Calculated properties

- Mg2 O4 Zr1 (C2/m), (010)-oriented surface, 5.0 Å thick film: DFT (r2SCAN) surface formation energy 1.77 J m-2
- Pb6 Se5 Te1 (P-3m1), (10-10)-oriented surface, 11.3 Å thick film: DFT-PBEsol surface formation energy 0.45 J m-2
- Ti3Co4Zn (R-3m), (10-11) surface: DFT (r2SCAN) surface formation energy 2.60 J m-2
- Zn3In20SnO32 (P-43m), (211) surface: r2SCAN+rVV10 (remark: perhaps lowered by a distortion) surface formation energy 0.98 J m-2
- Ge1 O1 Zr3 (Cmcm), (010)-oriented surface: DFT (r2SCAN) surface formation energy 1.61 J m-2
- Ba1 Fe2 Ga2 O12 Sr5 (Amm2), (001)-oriented surface: r2SCAN+U surface formation energy 0.75 J m-2
- Ag1 La2 Mg4 Pt1 (Amm2), (010)-oriented surface, 11.0 Å thick film: r2SCAN+SOC (remark: doubtful: it includes the strain energy of another functional's geometry) surface formation energy 0.99 J m-2
- BeZnTe2 (Cm), (010) surface, 4.1 Å film: hybrid DFT (HSE06) surface formation energy 0.25 J m-2